Calculated properties

At the r2SCAN level, PbCdTe2 (space group C2/m) (on the lattice of PbZnTe2) shows a calculated energy gap of 0.42 eV. At the HSE06 level, Cu₃SeS (space group Ama2) shows a calculated energy gap of 0.00 eV. According to r2SCAN, CsAg3S2 (space group C2/m) has a distance between the nearest silver and sulfur atoms of 2.46 Å and a distance between the nearest cesium and sulfur atoms of 3.54 Å. At the r²SCAN+SOC level, p-type carriers in Lu₄Hf₃O₁₂ (space group P1̄) (remark: The holes are so heavy that they may hop rather than move in bands, which the calculation assumes) shows a maximum S²σ/τ at room temperature of 7.4 ×10¹⁰ W/(m K² s), a maximum S²σ/τ at 600 K of 9.2 ×10¹⁰ W/(m K² s) and a maximum S²σ/τ at 900 K of 9.4 ×10¹⁰ W/(m K² s). According to r2SCAN, Pb2Mg(BO3)2 (space group C2/m) has a 6s orbital population per Pb atom (occupied states) of 1.9, a normalized first moment of the occupied Pb 6s projected density of states about the VBM of -5.61 eV, a 6p orbital population per Pb atom (occupied states) of 0.9, a normalized first moment of the occupied Pb 6p projected density of states about the VBM of -3.41 eV, a 2p orbital population per B atom (occupied states) of 1.0 and a normalized first moment of the occupied B 2p projected density of states about the VBM of -4.78 eV. At the r²SCAN+rVV10 shifted to the HSE06 gap level, spinel Ho₂CdS₄ shows an α_dir(589 nm) of 0.48 per μm and a limiting efficiency of a 0.5-micrometre-thick solar cell based on the direct absorption spectrum of 12.6 %. At the r²SCAN+rVV10 level, P63/mmc Ti2AlC(0001) on Pmn21 WTe2(001) shows an ideal work of separation of 1.99 J/m^2, a minimum interfacial distance of 2.63 Å and a work function difference (Ti₂AlC minus WTe₂) of 0.141 eV. According to r2SCAN, Ti₂CN (space group P4/mmm) has a resistivity at room temperature with current parallel to a of 16 μΩ cm and an electrical resistivity along the c axis at room temperature of 14 μΩ cm. At the MS1 level, PdSn₄ (space group Ccce) (uniaxial strain ε = +1% along [100]) shows a total energy per atom referenced to zero strain of 0.639 meV atom⁻¹ and a uniaxial stress σ (positive in tension) of 0.954 GPa. According to r2SCAN, Ti7Ta2Sn2C6As2 (space group R-3m) has a mass per unit volume of 7.53 g/cc, an energy relative to competing phases of 51 meV atom⁻¹, a cohesive energy of 6.45 eV per atom and an electronic DOS g(EF) of 0.31 per eV per atom. At the r2SCAN level, a-S₅₀Sb₃₂Te₁₂Ge₆ (remark: a learned potential made the glass) shows a static k value of 18.5. At the r²SCAN+rVV10 level, Ti₂SiTe₆ (space group P3̄1m) shows a formation energy from the elements of -0.49 eV per atom. At the r²SCAN+rVV10 level, Sr₂CaBi₂ (space group P3̄m1) (at a temperature of 300 K) shows a median mean free path (MFP) of heat-conducting phonons of 19 nm, a κ-weighted median phonon speed of 1.7 km/s and a median heat-carrier lifetime of 9.9 ps. According to r²SCAN with HSE06 band edges, interstitial H in TeSeO4 (space group Cc) has a no-phonon line energy for hole trapping by the defect in charge state -1 of 2.37 eV, a structural relaxation energy after a defect of charge -1 captures a hole of 1.14 eV, a ⟨ħω⟩ (h⁺ capture, initial q = -1) of 53 meV, a classical hole capture barrier from the configuration coordinate diagram (initial charge -1) of 0.33 eV, a peak emission energy Eem for hole capture at charge -1 (if radiative) of 1.23 eV and a photoluminescence linewidth at room temperature for recombination of a valence-band hole with the defect in charge state -1 of 0.66 eV. According to r2SCAN, Sr₃Si₄ (space group Immm) has a ⟨q_Bader⟩(Sr) of 1.28 e and a ⟨q_Bader⟩(Si) of -0.96 e. At the r2SCAN level, Rh₃Bi (space group Pm3̄m) shows a volume-normalised absorption cross-section of a small spherical particle in water over 400–700 nm of 7.3 μm²/μm³ and a volume-normalised absorption cross-section of a small spherical particle in water over 700–1350 nm of 2.2 μm²/μm³.